First-principles data

Compound & Theory & Remark & Result \\
\hline
F-43m AlSb(100) on F-43m CdSe(100), fit 3 & r2SCAN+rVV10 & this method missed its lab check & electron barrier from CdSe into AlSb 1.15 eV \\
F-43m AlSb(100) on F-43m ZnTe(100), fit 2 & r2SCAN+rVV10 with dielectric-dependent hybrid r2SCAN band edges & this method missed its lab check & electron barrier from ZnTe into AlSb -0.47 eV \\